Simulation summary

According to r²SCAN+rVV10, the 121Sb Mössbauer spectrum of BaAlSbS4 (P21/m) has an isomer shift against InSb (Sb) of -5.58 mm/s, a quadrupole coupling (Sb) of 9.44 mm/s, a field gradient Vzz (Sb) of -21.5 ×10²¹ V/m² and a field gradient's asymmetry (Sb) of 0.32.

According to r²SCAN, the 121Sb Mössbauer spectrum of Pd5SbSe (P4/mmm) has an isomer shift against InSb (Sb) of 1.03 mm/s, a quadrupole coupling (Sb) of 0.99 mm/s, a field gradient Vzz (Sb) of -2.26 ×10²¹ V/m² and a field gradient's asymmetry (Sb) of 0.00.